CuNi(SO₄)₂ in P2₁/c | r²SCAN+U | closest S–O contact distance: 1.46 angstrom | closest Cu–O contact distance: 1.91 angstrom | closest Ni–O contact distance: 2.02 angstrom
Am₂TaVO₆ in P2₁/c | r²SCAN+U | closest Ta–O contact distance: 1.99 angstrom | closest V–O contact distance: 2.11 angstrom | closest Am–O contact distance: 2.40 angstrom
Y₂MnCu₃Ga₄ in P4̄m2 | r²SCAN | closest Cu–Ga contact distance: 2.38 angstrom | closest Mn–Ga contact distance: 2.51 angstrom | closest Y–Cu contact distance: 3.10 angstrom
Y₂CuAgGa₂ in P3m1 | r²SCAN | closest Cu–Ga contact distance: 2.57 angstrom | closest Ag–Ga contact distance: 2.58 angstrom | closest Y–Ga contact distance: 3.02 angstrom | closest Y–Cu contact distance: 3.07 angstrom
Ba₅Al₃F₁₉ in I4/m | r²SCAN | closest Al–F contact distance: 1.78 angstrom | closest Ba–F contact distance: 2.49 angstrom | distance between nearest fluorine atoms: 2.49 angstrom
ordered CuGaSe₁.₅S₀.₅ in C2 | r²SCAN | closest Cu–S contact distance: 2.27 angstrom | closest Ga–S contact distance: 2.32 angstrom | closest Cu–Se contact distance: 2.41 angstrom
Sr₅Mn₅O₁₃ in P4/m | r²SCAN+U | closest Mn–O contact distance: 1.87 angstrom | closest Sr–O contact distance: 2.58 angstrom
Ba₂PbB₂S₆ in C2/m | r²SCAN+rVV10 | closest B–S contact distance: 1.82 angstrom | closest Pb–S contact distance: 2.90 angstrom | closest Ba–S contact distance: 3.26 angstrom
Zr₃AlC in Cmcm | r²SCAN | closest Zr–C contact distance: 2.30 angstrom | closest Zr–Al contact distance: 2.93 angstrom
Ag₃MnCr₂Se₆ in C2/m | r²SCAN | closest Cr–Se contact distance: 2.57 angstrom | closest Mn–Se contact distance: 2.61 angstrom | closest Ag–Se contact distance: 2.81 angstrom
SrCaCuAu in Amm2 | r²SCAN | closest Cu–Au contact distance: 2.64 angstrom | closest Ca–Au contact distance: 3.09 angstrom | closest Sr–Cu contact distance: 3.17 angstrom
SrCu₂Si in Cmcm | r²SCAN | closest Cu–Si contact distance: 2.41 angstrom | closest Sr–Cu contact distance: 3.17 angstrom
Pb2NpCl8 in C2/m | r²SCAN+rVV10 | closest Np–Cl contact distance: 2.54 angstrom | closest Pb–Cl contact distance: 2.75 angstrom
Ag₃Zn₂Al in Cmmm | r²SCAN | closest Ag–Zn contact distance: 2.72 angstrom | closest Ag–Al contact distance: 2.74 angstrom
Nb₂VB₄ in Immm | r²SCAN | distance between nearest boron atoms: 1.71 angstrom | closest Nb–B contact distance: 2.34 angstrom | closest V–B contact distance: 2.39 angstrom
PtInGa₄ in P2₁/m | r²SCAN | closest Pt–Ga contact distance: 2.50 angstrom | distance between nearest gallium atoms: 2.66 angstrom | closest Pt–In contact distance: 2.77 angstrom
Nb₃Co₈Zn in R3m | r²SCAN | distance between nearest cobalt atoms: 2.36 angstrom | closest Co–Zn contact distance: 2.75 angstrom | closest Nb–Co contact distance: 2.75 angstrom
BaLaSe₂F in P4/nmm | r²SCAN+rVV10 | closest Ba–F contact distance: 2.64 angstrom | closest La–Se contact distance: 2.72 angstrom
CrSn3(PO4)6 in R3 | r²SCAN | closest P–O contact distance: 1.51 angstrom | closest Cr–O contact distance: 1.80 angstrom | closest Sn–O contact distance: 1.99 angstrom
Li₂BiSbTe₄ in P2/m | r²SCAN+rVV10 | closest Li–Te contact distance: 2.99 angstrom | closest Sb–Te contact distance: 3.08 angstrom | closest Bi–Te contact distance: 3.12 angstrom
Ba2Mn(BO3)2 in R-3m | r²SCAN+U | closest B–O contact distance: 1.39 angstrom | closest Mn–O contact distance: 2.20 angstrom | closest Ba–O contact distance: 2.76 angstrom
AcRhPbO in P4/nmm | r²SCAN | closest Ac–O contact distance: 2.49 angstrom | closest Rh–Pb contact distance: 2.66 angstrom
Ni₅O₈ in Imm2 | r²SCAN+U | closest Ni–O contact distance: 1.83 angstrom
TlTbCdCl₆ in P3̄1c | r²SCAN+rVV10 | closest Cd–Cl contact distance: 2.63 angstrom | closest Tb–Cl contact distance: 2.65 angstrom | closest Tl–Cl contact distance: 3.16 angstrom
Ca₂Hf₃S₈ in C2/m | r²SCAN | closest Hf–S contact distance: 2.47 angstrom | closest Ca–S contact distance: 2.82 angstrom
LiGaI₄ in P2₁/c | r²SCAN+rVV10 | closest Ga–I contact distance: 2.54 angstrom | closest Li–I contact distance: 2.86 angstrom
FeNi₂Rh in I4/mmm | r²SCAN | closest Fe–Rh contact distance: 2.55 angstrom | distance between nearest nickel atoms: 2.55 angstrom
CsSnIO₆ in P312 | r²SCAN | closest I–O contact distance: 1.90 angstrom | closest Sn–O contact distance: 2.08 angstrom | closest Cs–O contact distance: 3.07 angstrom
La₃Mg₂Ga in P3̄m1 | r²SCAN | closest La–Ga contact distance: 3.33 angstrom | closest La–Mg contact distance: 3.33 angstrom
RbNaHfTe₃ in C2/c | r²SCAN+rVV10 | closest Hf–Te contact distance: 2.69 angstrom | closest Na–Te contact distance: 3.00 angstrom | closest Rb–Te contact distance: 3.78 angstrom
BaPaAs₂ in R3̄m | r²SCAN+rVV10 | closest Pa–As contact distance: 2.93 angstrom | closest Ba–As contact distance: 3.31 angstrom
Ti₃NiRh₂GaAl₂ in Amm2 | r²SCAN | closest Ni–Al contact distance: 2.41 angstrom | closest Ni–Ga contact distance: 2.42 angstrom | closest Rh–Al contact distance: 2.62 angstrom | closest Ti–Rh contact distance: 2.64 angstrom